{"compound": "Pb₆Sn₂Se₅S₃", "space_group": "Pm", "method": "PET-OMat-S (machine-learned potential)", "volume of the conventional unit cell [Å³]": 456.4, "number of formula units Z": 1}
{"compound": "Li2Ge2O5", "space_group": "Ccc2", "method": "SevenNet-l3i5 (machine-learned potential)", "conventional cell volume (36 atoms) [Å³]": 472.1, "volume per atom [Å³]": 13.11}
{"compound": "cadmoselite (CdSe)", "method": "LDA", "unit cell volume (Z = 2) [Å³]": 109.4}
{"compound": "1T-VTe₂", "space_group": "P3̄m1", "method": "LDA", "remark": "doubtful", "unit cell volume (3 atoms) [Å³]": 71.26}
{"compound": "TlWOBr₄", "space_group": "C2/m", "method": "LDA", "cell volume V (14 atoms) [Å³]": 327.5}
{"compound": "MgCd3S3Se", "space_group": "P3m1", "method": "r²SCAN", "cell volume [Å³]": 204.5, "number of atoms in the cell": 8, "volume per atom [Å³]": 25.57}
{"compound": "Fr₅Cu₄O₉", "space_group": "P1", "method": "r²SCAN", "volume of the conventional unit cell (18 atoms) [Å³]": 432.5}
{"compound": "Au₂Mo₄Ca", "space_group": "I4/mmm", "method": "r²SCAN", "volume of the conventional unit cell [Å³]": 261.4, "number of formula units Z": 2, "volume per atom [Å³]": 18.67}
{"compound": "Sc₄P₃Se", "space_group": "Pm3̄m", "method": "TPSS", "unit cell volume [Å³]": 152.5, "number of formula units Z": 1}
{"compound": "CuMg₆Si", "space_group": "Amm2", "method": "r²SCAN", "conventional cell volume [Å³]": 312.3, "number of atoms in the cell": 16}
{"compound": "GeSc₂Te₄", "space_group": "I4̄m2", "method": "MACE-MPA-0 (machine-learned potential)", "unit-cell volume (Z = 2) [Å³]": 414.7}
{"compound": "Al₄Ga₃ZnLa₂", "space_group": "P4̄m2", "method": "HSE06", "volume of the unit cell [Å³]": 203.9, "number of atoms in the cell": 10}
{"compound": "SnEu₂O₄", "space_group": "P4₂/ncm", "method": "PBE+U", "unit cell volume [Å³]": 431.8, "number of atoms in the cell": 28}
{"compound": "SrHBr", "space_group": "P4/nmm", "method": "r²SCAN", "volume of the unit cell [Å³]": 130.8, "number of formula units Z": 2, "volume per atom [Å³]": 21.80}
{"compound": "AlIn₂N₃", "space_group": "Imm2", "method": "r²SCAN", "unit cell volume [Å³]": 163.8, "number of atoms in the cell": 12, "volume per atom [Å³]": 13.65}
{"compound": "BiIr₂Hf₂Sb", "space_group": "P4̄m2", "method": "MACE-MPA-0 (machine-learned potential)", "cell volume [Å³]": 130.6, "number of atoms in the cell": 6}
{"compound": "Cu₂BeCl₄", "space_group": "I4̄2m", "method": "BEEF-vdW", "unit cell volume (Z = 2) [Å³]": 301.0, "volume per atom [Å³]": 21.50}
{"compound": "TlLaC₂O₆", "space_group": "C2/c", "method": "r²SCAN", "conventional cell volume (40 atoms) [Å³]": 597.2}
{"compound": "TiMoCN", "space_group": "P4/mmm", "method": "PET-OMat-S (machine-learned potential)", "cell volume V [Å³]": 40.30, "number of formula units Z": 1}
{"compound": "Pd₂NiCo", "space_group": "P4/mmm", "method": "r²SCAN", "unit-cell volume (4 atoms) [Å³]": 52.60}
{"compound": "Cu8Cr4Ge7O24", "space_group": "P2/m", "method": "r²SCAN+U", "unit cell volume [Å³]": 447.6, "number of atoms in the cell": 43, "volume per atom [Å³]": 10.41}
{"compound": "Ga₂ZnPtLi₂", "space_group": "P3̄m1", "method": "r²SCAN", "cell volume [Å³]": 83.22, "number of atoms in the cell": 6}
{"compound": "NaSrUTe3", "space_group": "C2/m", "method": "PBE", "volume of the unit cell [Å³]": 825.8, "number of formula units Z": 4}
{"compound": "TiSe₂", "space_group": "Pbca", "method": "HSE06", "cell volume (24 atoms) [Å³]": 479.5}